First-principles data

With r²SCAN, we obtain for orthorhombic Ge4IrLa2Ni (Amm2, No. 38) an E_hull of 7 meV per atom, a cohesive energy per atom of 5.24 eV/atom, a DOS(E_F) of 0.47 per eV per atom, a bare electronic specific heat coefficient γ of 8.80 mJ/(mol K²), a crystallographic density D_x of 8.45 g cm⁻³ and a formation energy per atom including spin-orbit coupling of -0.842 eV/atom.
Calculations on tetragonal CoCrPt2 (I4/mmm, No. 139) with r²SCAN yield an E_hull of 58 meV per atom, a cohesive energy per atom of 5.16 eV/atom, a DOS(E_F) of 0.87 per eV per atom, a bare electronic specific heat coefficient γ of 8.20 mJ/(mol K²), a crystallographic density D_x of 15.01 g cm⁻³ and a formation energy per atom including spin-orbit coupling of -0.254 eV/atom.
With r²SCAN, we obtain for La2Zn2Ge (C2/m) an E_hull of 115 meV per atom, a cohesive energy per atom of 3.48 eV/atom, a DOS(E_F) of 0.28 per eV per atom, a bare electronic specific heat coefficient γ of 3.30 mJ/(mol K²) and a crystallographic density D_x of 6.72 g cm⁻³.
Calculations on tetragonal CaLaY (I4mm, No. 107) with r²SCAN yield an E_hull of 59 meV per atom, a cohesive energy per atom of 3.32 eV/atom, a DOS(E_F) of 1.01 per eV per atom, a bare electronic specific heat coefficient γ of 7.14 mJ/(mol K²) and a crystallographic density D_x of 3.88 g cm⁻³.
Calculations on rhombohedral Cl8LiV3 (R-3m, No. 166) with r2SCAN+U+rVV10 yield an E_hull of 0.0 meV per atom, a DOS(E_F) of 0.27 per eV per atom, a bare electronic specific heat coefficient γ of 7.6 mJ/(mol K²) and a crystallographic density D_x of 2.87 g cm⁻³.
With r²SCAN, we obtain for monoclinic Co2Sc3Zr2 (C2/m, No. 12) an E_hull of 61 meV per atom, a cohesive energy per atom of 4.84 eV/atom, a DOS(E_F) of 0.78 per eV per atom, a bare electronic specific heat coefficient γ of 12.88 mJ/(mol K²) and a crystallographic density D_x of 5.27 g cm⁻³.
With r²SCAN, we obtain for Sc3HfSn2C2 (P3m1) an E_hull of 26 meV per atom, a cohesive energy per atom of 5.84 eV/atom, a DOS(E_F) of 0.38 per eV per atom, a bare electronic specific heat coefficient γ of 7.12 mJ/(mol K²), a crystallographic density D_x of 6.64 g cm⁻³ and a formation energy per atom including spin-orbit coupling of -0.816 eV/atom.
Calculations on monoclinic BaNiSr4 (C2/c, No. 15) with r²SCAN yield an E_hull of 50 meV per atom, a cohesive energy per atom of 2.28 eV/atom, a DOS(E_F) of 0.80 per eV per atom, a bare electronic specific heat coefficient γ of 11.28 mJ/(mol K²) and a crystallographic density D_x of 3.14 g cm⁻³.